First-principles data

P6/mmm TaB$_2$(10$\bar{1}$1)/Pnma GeS(100) interface | r2SCAN+rVV10 | d$_{min}$ (film–substrate): 2.31 Å | interface dipole: 0.236 eV
Fm$\bar{3}$m Pt(111)/P$\bar{3}$m1 La$_2$O$_2$S(01$\bar{1}$1) interface | r2SCAN+rVV10 | d$_{min}$ (film–substrate): 2.07 Å | interface dipole: 2.04 eV
Pm$\bar{3}$m LaZn(111)/P$\bar{3}$m1 Sc$_2$C(0001) interface | r2SCAN+rVV10 | d$_{min}$ (film–substrate): 2.76 Å | contact potential: -0.87 eV
P42/mnm IrO2(100) on Pmc21 AlGaN2(100) [wurtzite (11-20)] | r2SCAN+rVV10 | d$_{min}$ (film–substrate): 1.51 Å | interface dipole: 1.60 eV
P213 PdGa(110) on P3121 GeO2(10-11) | r2SCAN+rVV10 | d$_{min}$ (film–substrate): 1.87 Å
Pnma Ru$_4$Si$_3$(001)/Fm$\bar{3}$m CaF$_2$(110) interface | r2SCAN+rVV10 | d$_{min}$ (film–substrate): 2.24 Å | interface dipole: 1.74 eV
Fm$\bar{3}$m Ag(100)/Fm$\bar{3}$m Li$_3$Sb(100) interface | r2SCAN+rVV10 | d$_{min}$ (film–substrate): 2.65 Å | interface dipole: 2.02 eV
I4$_1$/amd Sn(101)/P$\bar{3}$m1 Pd$_3$P$_2$S$_8$(0001) interface | r2SCAN+rVV10 | d$_{min}$ (film–substrate): 3.24 Å | interface dipole: -0.750 eV
Pm$\bar{3}$m RuAl(100)/Pnnm OsP$_2$(101) interface | r2SCAN+rVV10 | d$_{min}$ (film–substrate): 2.22 Å | interface dipole: -0.168 eV
P6/mmm VB$_2$(10$\bar{1}$1)/R$\bar{3}$c AlF$_3$(11$\bar{2}$0) interface | r2SCAN+rVV10 | d$_{min}$ (film–substrate): 2.17 Å | interface dipole: -1.08 eV
Cmcm ZrSi$_2$(010)/F$\bar{4}$3m CdTe(110) interface | r2SCAN+rVV10 | d$_{min}$ (film–substrate): 2.82 Å | interface dipole: -0.91 eV
Fm$\bar{3}$m HfC(100)/R3m CsGeI$_3$(11$\bar{2}$0) interface | r2SCAN+rVV10 | d$_{min}$ (film–substrate): 3.03 Å | interface dipole: 0.219 eV
P$\bar{4}$3m Cu$_3$NbS$_4$(110)/R$\bar{3}$m GeSb$_2$Te$_4$(0001) interface | r2SCAN+rVV10 | d$_{min}$ (film–substrate): 2.49 Å
I-42m Cu2CdGeTe4(001) on Fd-3m Si(100) | r2SCAN+rVV10 | d$_{min}$ (film–substrate): 2.26 Å | interface dipole: 0.04 eV
Cmmm Ta5B6(010) on F-43m ScAuSn(100) | r2SCAN+rVV10 | d$_{min}$ (film–substrate): 2.18 Å
Fm$\bar{3}$m ScAs(100)/P4$_2$/mnm TiO$_2$(100) interface | r2SCAN+rVV10 | d$_{min}$ (film–substrate): 2.07 Å | interface dipole: -1.16 eV
P6$_3$/mmc Ti(0001)/F$\bar{4}$3m ZnS(111)A interface, coincidence cell 2 | r2SCAN+rVV10 | d$_{min}$ (film–substrate): 2.34 Å | interface dipole: 0.340 eV
Pnma FeB(110)/Fdd2 Ba$_3$P$_4$(110) interface | r2SCAN+rVV10 | d$_{min}$ (film–substrate): 1.89 Å | interface dipole: 2.58 eV
I4/mcm Ta5Ge3(211) on Fd-3m Si(111) | r2SCAN+rVV10 | d$_{min}$ (film–substrate): 2.31 Å
Pm$\bar{3}$m NiAl(110)/C2/m Ga$_2$O$_3$(100) interface | r2SCAN+rVV10 | d$_{min}$ (film–substrate): 1.94 Å | interface dipole: 0.86 eV
Pm$\bar{3}$m YMg(110)/P4$_1$2$_1$2 MgAs$_4$(103) interface | r2SCAN+rVV10 | d$_{min}$ (film–substrate): 2.53 Å | interface dipole: -0.78 eV
Fm$\bar{3}$m Au(110)/I4/mmm Sm$_2$O$_2$Te(102) interface, coincidence cell 3 | r2SCAN+rVV10 | d$_{min}$ (film–substrate): 2.30 Å | interface dipole: 1.92 eV
P4/mmm TiAlN$_2$(001) [rock salt (100)]/P4mm BaTiO$_3$(100) interface | r2SCAN+rVV10 | d$_{min}$ (film–substrate): 1.97 Å | interface dipole: -2.79 eV
Fm-3m NbN(100) on R-3 ZnPtF6(11-20) | r2SCAN+rVV10 | d$_{min}$ (film–substrate): 2.00 Å | interface dipole: -3.61 eV
Fm-3m ZrC(100) on Fm-3m MnSe(100) | r2SCAN+rVV10 | d$_{min}$ (film–substrate): 2.11 Å | interface dipole: -0.38 eV
I4/mmm Gd$_2$BiO$_2$(001)/R$\bar{3}$m CuGaO$_2$(01$\bar{1}$2) interface | r2SCAN+rVV10 | d$_{min}$ (film–substrate): 2.37 Å | interface dipole: 0.64 eV
Fm$\bar{3}$m Li$_2$Se(110)/P3$_1$21 GeO$_2$(10$\bar{1}$1) interface | r2SCAN+rVV10 | d$_{min}$ (film–substrate): 1.76 Å
I4/mmm Hf$_3$Te$_2$(001)/P4/nmm LaOBr(001) interface | r2SCAN+rVV10 | d$_{min}$ (film–substrate): 3.70 Å | interface dipole: 0.0803 eV
Ia$\bar{3}$ In$_2$O$_3$(100)/Fd$\bar{3}$m Gd$_2$Ti$_2$O$_7$(100) interface | r2SCAN+rVV10 | d$_{min}$ (film–substrate): 1.88 Å
P6$_3$/mmc Hf(10$\bar{1}$1)/P$\bar{6}$2m SrP(10$\bar{1}$0) interface | r2SCAN+rVV10 | d$_{min}$ (film–substrate): 2.53 Å | interface dipole: 1.80 eV
P41212 Ti5Si4(001) on Fm-3m Rb2O(100) | r2SCAN+rVV10 | d$_{min}$ (film–substrate): 1.76 Å | interface dipole: 4.07 eV
Fm$\bar{3}$m ScS(100)/Pmn2$_1$ Cu$_2$ZnSiS$_4$(010) interface | r2SCAN+rVV10 | d$_{min}$ (film–substrate): 2.74 Å | interface dipole: -0.574 eV